Calculated properties

* cubic ordered In0.25Al0.75Sb (P-43m), Al interstitial (Al_i): r²SCAN+rVV10 with HSE06 band edges (remark: further charges may be stable) zero phonon line (electron capture at charge +2) 1.16 eV, relaxation energy (electron capture at charge +2) 0.13 eV, emission peak if radiative (electron capture at charge +2) 1.03 eV, emission width at 300 K (electron capture at charge +2) 0.20 eV
* orthorhombic barium digermanide, Ge vacancy (VGe), 4c position, (x, y, z) = (0.42, 0.25, 0.59): r²SCAN with HSE06 band edges zero phonon line (electron capture at charge +1) 0.63 eV, relaxation energy (electron capture at charge +1) 0.16 eV, mean phonon energy (electron capture at charge +1) 16 meV, lower bound on the Huang Rhys factor (electron capture at charge +1) 10.1, classical barrier to nonradiative capture (electron capture at charge +1) 0.34 eV, emission peak if radiative (electron capture at charge +1) 0.47 eV
* NaY(PO4)F (C2/m), F vacancy: r²SCAN with HSE06 band edges (remark: further charges may be stable) zero phonon line (hole capture at charge 0) 5.56 eV, relaxation energy (hole capture at charge 0) 1.63 eV, mean phonon energy (hole capture at charge 0) 44 meV, lower bound on the Huang Rhys factor (hole capture at charge 0) 36.8, classical barrier to nonradiative capture (hole capture at charge 0) 2.36 eV, emission peak if radiative (hole capture at charge 0) 3.93 eV
* AgK2S4Sb (Pnn2), Sm substitutional on Ag, 2a (0, 0, 0.51): r²SCAN+rVV10 with HSE06 band edges (remark: further charges may be stable) zero phonon line (electron capture at charge +1) 1.34 eV, relaxation energy (electron capture at charge +1) 0.69 eV, mean phonon energy (electron capture at charge +1) 23 meV, lower bound on the Huang Rhys factor (electron capture at charge +1) 30.4, classical barrier to nonradiative capture (electron capture at charge +1) 0.15 eV, emission peak if radiative (electron capture at charge +1) 0.65 eV
* LiInSe2 (Pna21), Se on In's site: r²SCAN+rVV10 with HSE06 band edges zero phonon line (hole capture at charge -1) 1.43 eV, relaxation energy (hole capture at charge -1) 0.44 eV, mean phonon energy (hole capture at charge -1) 18 meV, lower bound on the Huang Rhys factor (hole capture at charge -1) 23.8, classical barrier to nonradiative capture (hole capture at charge -1) 0.56 eV, emission peak if radiative (hole capture at charge -1) 0.99 eV
* zinc-blende CdTe (F-43m), Fe on Cd's site: r²SCAN+rVV10 with HSE06 band edges zero phonon line (electron capture at charge +1) 1.16 eV, relaxation energy (electron capture at charge +1) 0.15 eV, mean phonon energy (electron capture at charge +1) 16 meV, lower bound on the Huang Rhys factor (electron capture at charge +1) 9.5, classical barrier to nonradiative capture (electron capture at charge +1) 1.65 eV, emission peak if radiative (electron capture at charge +1) 1.01 eV
* K2GeSe3 (P-1), Ge vacancy: r²SCAN+rVV10 with HSE06 band edges zero phonon line (electron capture at charge +1) 2.00 eV, relaxation energy (electron capture at charge +1) 0.71 eV, emission peak if radiative (electron capture at charge +1) 1.28 eV, emission width at 300 K (electron capture at charge +1) 0.46 eV
* MgZnSe2 (R3m), Fe on Mg's site: r²SCAN+rVV10 with HSE06 band edges zero phonon line (electron capture at charge +1) 1.64 eV, relaxation energy (electron capture at charge +1) 0.25 eV, mean phonon energy (electron capture at charge +1) 32 meV, lower bound on the Huang Rhys factor (electron capture at charge +1) 7.7, classical barrier to nonradiative capture (electron capture at charge +1) 1.94 eV, emission peak if radiative (electron capture at charge +1) 1.39 eV
* 2H-WSe2 (P63/mmc), In on W's site: DD-RSH-CAM (remark: further charges may be stable) zero phonon line (electron capture at charge 0) 0.85 eV, relaxation energy (electron capture at charge 0) 0.09 eV, mean phonon energy (electron capture at charge 0) 17 meV, lower bound on the Huang Rhys factor (electron capture at charge 0) 5.1, classical barrier to nonradiative capture (electron capture at charge 0) 1.64 eV, emission peak if radiative (electron capture at charge 0) 0.76 eV
* hexagonal Li2O2 (P63/mmc), F on O's site: r²SCAN with HSE06 band edges (remark: further charges may be stable) zero phonon line (electron capture at charge 0) 2.85 eV, mean phonon energy (electron capture at charge 0) 65 meV
* Ca3Zn3Te2O12 (Ia-3d), Ca vacancy: r²SCAN with HSE06 band edges zero phonon line (electron capture at charge -1) 2.49 eV, relaxation energy (electron capture at charge -1) 1.11 eV, mean phonon energy (electron capture at charge -1) 54 meV, lower bound on the Huang Rhys factor (electron capture at charge -1) 20.7, classical barrier to nonradiative capture (electron capture at charge -1) 0.43 eV, emission peak if radiative (electron capture at charge -1) 1.38 eV
* rutile TiO2 (P42/mnm), Ta on Ti's site: hybrid DFT (HSE06) (remark: further charges may be stable) zero phonon line (hole capture at charge 0) 3.13 eV, relaxation energy (hole capture at charge 0) 0.75 eV, mean phonon energy (hole capture at charge 0) 84 meV, lower bound on the Huang Rhys factor (hole capture at charge 0) 9.0, classical barrier to nonradiative capture (hole capture at charge 0) 1.88 eV, emission peak if radiative (hole capture at charge 0) 2.38 eV
* monoclinic Na2Ga2GeO6 (C2/m), substitutional Al on the Ge site (AlGe): r²SCAN with HSE06 band edges (remark: further charges may be stable) zero phonon line (electron capture at charge 0) 3.50 eV, relaxation energy (electron capture at charge 0) 1.36 eV, mean phonon energy (electron capture at charge 0) 63 meV, lower bound on the Huang Rhys factor (electron capture at charge 0) 21.6, classical barrier to nonradiative capture (electron capture at charge 0) 0.83 eV, emission peak if radiative (electron capture at charge 0) 2.13 eV
* LiTlHPO3 (C2), C on O's site, site 4c at 0.14 0.19 0.27: r²SCAN+rVV10 with HSE06 band edges zero phonon line (electron capture at charge 0) 2.86 eV, relaxation energy (electron capture at charge 0) 1.34 eV, mean phonon energy (electron capture at charge 0) 48 meV, classical barrier to nonradiative capture (electron capture at charge 0) 0.43 eV, emission peak if radiative (electron capture at charge 0) 1.52 eV, emission width at 300 K (electron capture at charge 0) 0.70 eV
* In3GaO6 (R-3), Ce on In's site: r²SCAN with HSE06 band edges (remark: further charges may be stable) zero phonon line (hole capture at charge 0) 2.08 eV, relaxation energy (hole capture at charge 0) 0.65 eV, mean phonon energy (hole capture at charge 0) 67 meV, lower bound on the Huang Rhys factor (hole capture at charge 0) 9.6, classical barrier to nonradiative capture (hole capture at charge 0) 0.79 eV, emission peak if radiative (hole capture at charge 0) 1.43 eV
* cubic ordered Mg0.25Cd0.75S (P-43m), Cd antisite on the S site (CdS): r²SCAN+rVV10 with HSE06 band edges (remark: further charges may be stable) zero phonon line (hole capture at charge 0) 1.86 eV, relaxation energy (hole capture at charge 0) 0.55 eV, mean phonon energy (hole capture at charge 0) 21 meV, classical barrier to nonradiative capture (hole capture at charge 0) 0.77 eV, emission peak if radiative (hole capture at charge 0) 1.31 eV, emission width at 300 K (hole capture at charge 0) 0.41 eV